Computed values

We ran r2SCAN on Co<sub>2</sub>MnPt<sub>5</sub> (Fmm2, orthorhombic) and found that its density ρ is 16.61 g/cm3, its ⟨d<sub>NN</sub>⟩ is 2.692 Å, its lattice constant a is 5.458 Å, its unit cell dimension b is 8.920 Å, its unit-cell edge length c is 9.433 Å and its mean Pt–neighbor distance (12 nearest neighbors) is 2.730 Å. We ran r²SCAN+rVV10 on cesium tetraiodomercurate(II) (P2<sub>1</sub>/m, monoclinic) and found that its density ρ is 4.90 g/cm3, its energy above the lowest-energy combination of other phases is -5 meV atom⁻¹ and its atomisation energy per atom is 2.36 eV/atom. When amorphous Si<sub>0.61</sub>Y<sub>0.24</sub>Ta<sub>0.08</sub>Ti<sub>0.07</sub>O<sub>1.92</sub> is calculated with a learned potential, the density ρ is 3.424 g/cm3, the number of atoms per unit volume is 69.177 atoms/nm³ and the average coordination number of the cations is 4.750. When O<sub>4</sub>PdY<sub>2</sub> (Pbca, orthorhombic) (without spin polarization) is calculated with r2SCAN, the density ρ is 6.30 g/cm3 and the atomisation energy per atom is 6.31 eV/atom.